Calculated properties

Pd5Se4 (I4/m) by r²SCAN => total magnetic moment 0.00 μB/formula unit
Ti4ZnIn3 (P4/mmm) by r²SCAN => magnetic moment per formula unit 0.00 μB